Simulation summary

CrPdO<sub>2</sub> delafossite by r²SCAN => rigidity modulus 72 GPa, Young modulus 191 GPa
Be<sub>2</sub>CaGe<sub>2</sub> (space group P4/nmm, no. 129) by PBE => bulk elastic modulus 74 GPa
nadorite (PbSbO<sub>2</sub>Cl) by PBE => mass density 6.68 g/cc, formation energy with respect to competing phases -50 meV/atom, cohesive energy 3.96 eV per atom [observed: density = 7.02 g/cm³ (nadorite, single crystal, measured specific gravity)]
GaAlScN<sub>3</sub> (space group P3m1, no. 156) by PBEsol (remark: without LO-TO splitting) => highest phonon wavenumber at q = 0 (without LO–TO splitting) 703 cm^-1
MoScC<sub>2</sub> (space group P6<sub>3</sub>/mmc, no. 194) by isotropic Eliashberg theory in PBEsol => superconducting critical temperature T<sub>c</sub> from the isotropic Eliashberg equations 40.7 K
Zn<sub>2</sub>MgS<sub>3</sub> (space group I-4m2, no. 119) by PET-OMat-S (machine-learned potential) => directionally averaged lattice thermal conductivity κ<sub>L</sub> at 300 K 14.31 W/mK, phonon thermal conductivity perpendicular to the c-axis at 300 K 15.67 W/mK, κ<sub>l</sub>,avg (300 K, no isotope scattering) 14.81 W/mK
BiY<sub>2</sub>I<sub>2</sub> (space group P-3m1, no. 164) by r²SCAN+rVV10 => lowest principal plasma energy 0.74 eV, solar absorptivity of a planar surface 68 %, negative of the ratio of the real to the imaginary part of the permittivity at 633 nm 0.00, spectral reflectance at 633 nm 15 %
cubic titanium carbide by PBE => DOS within ~0.4 eV of E<sub>F</sub> 0.164 states/eV per atom, direction-averaged Drude plasma frequency 3.588 eV, direction-averaged ρλ 23.40 10⁻¹⁶ Ω m²
β-NaFeO2-type magnesium silicon nitride (010) surface, film 16.2 angstroms in thickness by PBE => surface ionization potential 5.48 eV
α-cesium chloride (space group Pm-3m, no. 221) by r²SCAN+rVV10 => mass density 4.10 g/cc, cohesive energy 3.39 eV per atom [observed: density = 3.99 g/cm³ (cubic), cohesive energy = 648 kJ/mol (heats of formation)]
ordered Hf<sub>0.5</sub>Zr<sub>0.5</sub>O<sub>2</sub> (space group P-4m2, no. 115), biaxially strained by +2.4% in the (100) plane by GW (G₀W₀@PBE) => calculated band gap 5.83 eV
Ir<sub>2</sub>RhTe<sub>4</sub>Se<sub>2</sub> (space group C2/m, no. 12) by PBEsol => atomic volume 21.9 Å³ per atom
KBiHf2O6 (space group Cm) by r²SCAN => magnetization M 0.00 μ_B/atom
1T-NiTe2 (space group P-3m1), Mn substituting for Ni, 1 in 9 by BLYP (remark: doubtful: it includes the strain energy of another functional's geometry) => ΔE<sub>sub</sub> -0.21 eV
WSi (space group P-6m2, no. 187) by LDA => DOS within ~0.2 eV of E<sub>F</sub> 0.322 states/eV per atom, mean magnitude of the group velocity on the Fermi surface 5.034 10⁵ m/s
AlInS<sub>3</sub> (space group R3c, no. 161), H<sub>i</sub><sup>0</sup> center, 30-atom supercell, elemental reference states by PBE => ΔE<sub>f</sub> 1.39 eV